Compound	Symmetry	Theory	Result	expt.
stannite-type ZnCu$_2$SiTe$_4$	-	r²SCAN+rVV10	mean linear thermal expansion coefficient at room temperature within the full quasi-harmonic approximation (r2SCAN) 9.8 ×10⁻⁶ K⁻¹; absolute ratio of negative- to positive-Grüneisen mode contributions to thermal expansion at room temperature, calculated with r²SCAN 8 %; adiabatic temperature rise per unit pressure at room temperature from dispersion-corrected r2SCAN 5.6 K/GPa	-
tetragonal tungsten disilicide	I4/mmm, No. 139	r2SCAN	mean linear thermal expansion coefficient at room temperature within the full quasi-harmonic approximation (r2SCAN) 6.6 ×10⁻⁶ K⁻¹; absolute ratio of negative- to positive-Grüneisen mode contributions to thermal expansion at room temperature, calculated with r²SCAN 0.00 %	linear thermal expansion coefficient = 7.79 10⁻⁶/K (298 to 773 K)
Ti$_2$Ge	P6$_3$/mmc, No. 194	r²SCAN+rVV10	mean linear thermal expansion coefficient at room temperature within the full quasi-harmonic approximation (r2SCAN) 9.9 ×10⁻⁶ K⁻¹; absolute ratio of negative- to positive-Grüneisen mode contributions to thermal expansion at room temperature, calculated with r²SCAN 0.00 %; E·⟨α$_L$⟩² (⟨α$_L$⟩ from vdW-corrected r2SCAN at room temperature) 19.1 J/(m³ K²)	-
HfPtO$_4$	Imma, No. 74	r2SCAN	mean linear thermal expansion coefficient at room temperature within the full quasi-harmonic approximation (r2SCAN) 2.6 ×10⁻⁶ K⁻¹; absolute ratio of negative- to positive-Grüneisen mode contributions to thermal expansion at room temperature, calculated with r²SCAN 26 %; ratio of lattice thermal conductivity to coefficient of linear thermal expansion at room temperature (r2SCAN) 8.74 MW/m	-